Simulation summary

| crystal | symmetry | case | functional | result |
|---|---|---|---|---|
| tetragonal InAl2P2As | I-4m2, No. 119 | uniaxial [110] strain of -3.6%, laterally clamped | PET-OMAD-S (machine-learned potential) | total energy per atom referenced to zero strain 9.592 meV/atom; uniaxial tensile stress (negative in compression) -3.787 GPa |
| cubic MgAuSb | F-43m, No. 216 | - | PET-OMat-S (machine-learned potential) | average volume per atom 23 Å3/atom |